Simulation summary

r²SCAN run on Tl4Cs2O7 [P-31m, no. 162] finished: energy above hull = 14 meV/atom, cohesive energy = 3.24 eV/atom, density = 8.50 g/cm³, formation energy with spin-orbit coupling = -0.943 eV/atom
r2SCAN+rVV10 run on C7H6O4N3S2Cl [P1, no. 1] finished: energy above hull = 282 meV/atom, cohesive energy = 4.73 eV/atom, density = 1.93 g/cm³
r²SCAN run on tellurium(VI) oxide (TeO3) [P6322, no. 182] finished: energy above hull = 76 meV/atom, cohesive energy = 3.55 eV/atom, density = 6.65 g/cm³, formation energy with spin-orbit coupling = -0.838 eV/atom [experiment: TeO3 (R-3c): formation enthalpy = -352 kJ/mol; TeO3 (amorphous): density = 5075 kg/m³]
r²SCAN run on HfAsH [P-6m2, no. 187] finished: energy above hull = 0.0 meV/atom, cohesive energy = 4.83 eV/atom, density = 10.45 g/cm³, formation energy with spin-orbit coupling = -0.975 eV/atom
r2SCAN+U run on CrVO4 [Pmn21] finished: energy above hull = 44 meV/atom, density = 4.65 g/cm³
r²SCAN run on CrLa2O6 [C2/c, no. 15] finished: energy above hull = 0.0 meV/atom, cohesive energy = 6.19 eV/atom, density = 5.51 g/cm³
r2SCAN+rVV10 run on Be2CsCl5 [C2, no. 5] finished: energy above hull = 0.0 meV/atom, cohesive energy = 3.82 eV/atom, density = 2.80 g/cm³
r²SCAN run on CaLa2Ta2N6 [I4/mmm] finished: energy above hull = 14 meV/atom, cohesive energy = 6.50 eV/atom, density = 7.79 g/cm³, formation energy with spin-orbit coupling = -1.538 eV/atom
r²SCAN run on Ca2ZnB2O6 [C2/m, no. 12] finished: energy above hull = 44 meV/atom, cohesive energy = 5.95 eV/atom, density = 3.81 g/cm³
r²SCAN run on La2Ti2O5S2 [I4/mmm] finished: energy above hull = 6 meV/atom, cohesive energy = 6.58 eV/atom, density = 4.83 g/cm³
r2SCAN+rVV10 run on In5Br4Cl [R-3m] finished: energy above hull = 80 meV/atom, cohesive energy = 2.76 eV/atom, density = 4.49 g/cm³
r2SCAN+rVV10 run on C4H12Si [Pnma, no. 62] finished: energy above hull = 32 meV/atom, cohesive energy = 3.98 eV/atom, density = 0.94 g/cm³
r2SCAN+rVV10 run on UP2S6 [P42/m, no. 84] finished: energy above hull = 0.0 meV/atom, cohesive energy = 4.32 eV/atom, density = 3.59 g/cm³, formation energy with spin-orbit coupling = -0.812 eV/atom
r2SCAN+rVV10 run on AuAlSe2 [Ibam] finished: energy above hull = 1 meV/atom, cohesive energy = 3.88 eV/atom, density = 6.60 g/cm³, formation energy with spin-orbit coupling = -0.629 eV/atom
r2SCAN+rVV10 run on LaSiTe3 [P21/c, no. 14] finished: energy above hull = 1 meV/atom, cohesive energy = 4.33 eV/atom, density = 5.69 g/cm³, formation energy with spin-orbit coupling = -1.008 eV/atom
r2SCAN+rVV10 run on C26H26O8 [P-1, no. 2] finished: energy above hull = 181 meV/atom, cohesive energy = 5.03 eV/atom, density = 1.44 g/cm³